First-principles data

- rhombohedral W$_2$BaNa$_2$O$_8$ (R$\bar{3}$): r²SCAN volume of the unit cell (hexagonal axes, 39 atoms) 592.8 Å³
- orthorhombic Nb$_3$W (Pmma): PET-OMAD-S (machine-learned potential) unit cell volume (8 atoms) 136.3 Å³
- tetragonal strontium disilicide: PET-OMAD-S (machine-learned potential) unit cell volume 264.3 Å³, number of atoms in the cell 12
- tetragonal magnesium selenide (P4/nmm): MACE-MPA-0+D3(BJ) (machine-learned potential) (remark: doubtful: it relaxed to a cell whose proportions differ from the given one's by over 8%) conventional cell volume 89.45 Å³, number of atoms in the cell 4
- tetragonal cesium tetrachloromanganate(II) (I4/mmm): r²SCAN+U+rVV10 unit cell volume (Z = 2) 437.8 Å³
- Ba2ZnOsO6 (Fm-3m): PET-OMat-S (machine-learned potential) cell volume 551.4 Å³, number of formula units Z 4
- Pr2SeS2 (Pnma): r²SCAN+rVV10 unit-cell volume 501.4 Å³, number of atoms in the cell 20
- cubic CaBa$_3$Br$_8$ (Pm$\bar{3}$m): r²SCAN unit cell volume 436.0 Å³, number of formula units Z 1, volume per atom 36.33 Å³
- cubic SnSrF$_6$ (Fm$\bar{3}$m): r²SCAN0 unit-cell volume (Z = 4) 660.8 Å³, volume per atom 20.65 Å³
- tetragonal PbPt$_{24}$Ni$_6$Ho (P4/mmm): r²SCAN volume of the unit cell (Z = 1) 483.2 Å³
- rhombohedral Fe$_9$W$_2$Ta (R$\bar{3}$m): r²SCAN conventional cell volume (hexagonal axes) 463.3 Å³, number of formula units Z 3
- NbSiC2 (P3m1): GGA-PBE conventional cell volume (12 atoms) 148.1 Å³
- ZnAl2SeTe3 (P1): r²SCAN volume of the conventional unit cell (Z = 1) 204.5 Å³
- cubic Ga$_8$As$_7$N (F$\bar{4}$3m): r²SCAN unit-cell volume 1352 Å³, number of atoms in the cell 64
- hexagonal Au$_2$BaSi (P6$_3$/mmc): GGA-PBEsol cell volume (8 atoms) 191.5 Å³
- HfTaNbN3 (Cm): GGA-PBE cell volume 264.7 Å³, number of formula units Z 4